SrAg2InGa (space group Imm2) was studied in r²SCAN, where its superconducting gap equals 0.026 meV, its London penetration depth equals 45 nm, its coherence length equals 4700 nm, its Sommerfeld coefficient with phonon enhancement equals 6.2 mJ/(K² mol of formula units), its states of both spins at Fermi level equals 0.37 per eV per atom and its plasma energy equals 5.2 eV.
LaRhGe2 (space group Cmcm) was studied in r²SCAN, where its superconducting gap equals 0.28 meV, its gap spread equals 34 %, its London penetration depth equals 54 nm, its coherence length equals 300 nm, its Sommerfeld coefficient with phonon enhancement equals 6.5 mJ/(K² mol of formula units) and its states of both spins at Fermi level equals 0.43 per eV per atom.
Within r²SCAN, ThNiSi (space group I41md) is found to have a superconducting gap of 0.35 meV, a gap spread of 22 %, a London penetration depth of 82 nm, a coherence length of 110 nm, a Sommerfeld coefficient with phonon enhancement of 9.0 mJ/(K² mol of formula units) and a states of both spins at Fermi level of 0.79 per eV per atom.
epsilon-Ti2N (space group P42/mnm) was studied in r²SCAN, where its superconducting gap equals 0.035 meV, its London penetration depth equals 58 nm, its coherence length equals 1700 nm, its Sommerfeld coefficient with phonon enhancement equals 4.3 mJ/(K² mol of formula units), its states of both spins at Fermi level equals 0.45 per eV per atom and its plasma energy equals 3.9 eV.
CaNiSi2 (space group Cmcm) was studied in r²SCAN, where its superconducting gap equals 0.073 meV, its London penetration depth equals 47 nm, its coherence length equals 1300 nm, its Sommerfeld coefficient with phonon enhancement equals 5.1 mJ/(K² mol of formula units), its states of both spins at Fermi level equals 0.38 per eV per atom and its plasma energy equals 5.0 eV.
YPdGa (space group Pnma) was studied in r²SCAN, where its superconducting gap equals 0.15 meV, its gap spread equals 32 %, its London penetration depth equals 64 nm, its coherence length equals 410 nm, its Sommerfeld coefficient with phonon enhancement equals 5.9 mJ/(K² mol of formula units) and its states of both spins at Fermi level equals 0.54 per eV per atom.
Within r²SCAN, Mo2N (space group Pmmn) is found to have a superconducting gap of 0.14 meV, a London penetration depth of 54 nm, a coherence length of 540 nm, a Sommerfeld coefficient with phonon enhancement of 3.3 mJ/(K² mol of formula units), a states of both spins at Fermi level of 0.33 per eV per atom and a plasma energy of 4.3 eV.
LaRuSi2 (space group P21/m) was studied in r²SCAN, where its superconducting gap equals 0.30 meV, its gap spread equals 64 %, its London penetration depth equals 71 nm, its coherence length equals 200 nm, its Sommerfeld coefficient with phonon enhancement equals 7.1 mJ/(K² mol of formula units) and its states of both spins at Fermi level equals 0.48 per eV per atom.
Within r²SCAN, Zr4GaC2 (space group Cmcm) is found to have a superconducting gap of 0.036 meV, a London penetration depth of 68 nm, a coherence length of 1700 nm, a Sommerfeld coefficient with phonon enhancement of 10 mJ/(K² mol of formula units), a states of both spins at Fermi level of 0.45 per eV per atom and a plasma energy of 3.4 eV.
Within r²SCAN, LaPdGe2 (space group Cmcm) is found to have a superconducting gap of 0.12 meV, a London penetration depth of 55 nm, a coherence length of 800 nm, a Sommerfeld coefficient with phonon enhancement of 4.7 mJ/(K² mol of formula units), a states of both spins at Fermi level of 0.34 per eV per atom and a plasma energy of 4.4 eV.
Within r²SCAN, Zr4CO (space group Pnc2) is found to have a superconducting gap of 0.67 meV, a gap spread of 23 %, a London penetration depth of 110 nm, a coherence length of 42 nm, a Sommerfeld coefficient with phonon enhancement of 15 mJ/(K² mol of formula units) and a states of both spins at Fermi level of 0.62 per eV per atom.
ZrNiBC (space group P4/nmm) was studied in r²SCAN, where its superconducting gap equals 0.70 meV, its gap spread equals 80 %, its London penetration depth equals 53 nm, its coherence length equals 83 nm, its Sommerfeld coefficient with phonon enhancement equals 7.1 mJ/(K² mol of formula units) and its states of both spins at Fermi level equals 0.48 per eV per atom.